Computed values

Within DFT-HSE06, C4H8O2S2 (P2_1/c) is found to have a computed VBM–CBM gap of 5.70 eV.

C12H12DyNaO12 (C222_1) was studied in DFT-HSE06 (remark: 4f levels left out), where its computed VBM–CBM gap equals 3.77 eV.